Computed values

Mg2B24C [P-4n2, no. 118] | r2SCAN | first-neighbor distance r(B–C) 1.67 angstrom | closest B–B contact distance 1.68 angstrom | first-neighbor distance r(Mg–B) 2.12 angstrom
WSnO4 [P213], Ga substituting for Sn, 1 in 4 | PBE0 | computed largest energy gap near the Fermi level 2.954 eV | computed electronic gap between occupied and empty levels 2.954 eV | M_tot per cell 1 Bohr magnetons | highest spin moment of any atom 0.461 Bohr magnetons; vs observed: undoped WSnO4 (β, cubic, P213): band gap = 2.6 eV